Compound	Symmetry	measured	Method	Bulk elastic modulus [GPa]
CsIF	I4/mmm, No. 139	-	SG4	16
Ti3NbC2P2	P3m1, No. 156	-	DFT (r2SCAN)	206
Cu3SeS	P63mc, No. 186	-	DFT (r2SCAN)	84
K2Cr3As3	Amm2, No. 38	-	DFT (r2SCAN)	32
BiMgInCl6	P-31c, No. 163	-	r2SCAN+rVV10	20
Ba2Rh2Zn3	C2/m	-	DFT (r2SCAN)	60
Rb2Rh(NO3)5·H2O	P-1	-	DFT (r2SCAN)	15
RbV3O8	P21/m, No. 11	-	DFT (r2SCAN)	32
KTlGeS3	C2/m, No. 12	-	r2SCAN+rVV10	21
PrIrSi	P4/nmm, No. 129	-	PET-OMat-S (machine-learned potential)	70
Y4Ir7Ga6	Im-3m, No. 229	-	DFT (r2SCAN)	157
Zr6PdBi2	P-62m, No. 189	-	SevenNet-0 (machine-learned potential)	96
fluorite europium difluoride	-	bulk modulus = 64.4 GPa (fluorite, 300 K, adiabatic, ultrasonic pulse)	vdW-DF2	67
ordered CdTe0.25Se0.75	R3m, No. 160	-	r2SCAN+rVV10	50
BiAsSe3	Pnma	-	r2SCAN+rVV10	27
Al2CS	P-4m2, No. 115	-	DFT (r2SCAN)	123
vacancy-ordered double perovskite cesium hexachlorotungstate(IV)	-	-	DFT (r2SCAN)	12
In3Al4P2As5	Cm, No. 8	-	DFT (r2SCAN)	71
BaRa3Te4	Pm-3m, No. 221	-	hybrid DFT (HSE06)	29
HgZn4S3Se2	Imm2, No. 44	-	DFT (PBEsol)	69
Hg3SSeTe	Imm2	-	DFT (PBEsol)	50
B2 TmCd	-	-	optB88-vdW	65
SmIrSi3	I4mm, No. 107	-	DFT (r2SCAN)	137
NaCu3F7	C2/c, No. 15	-	DFT (r2SCAN)	71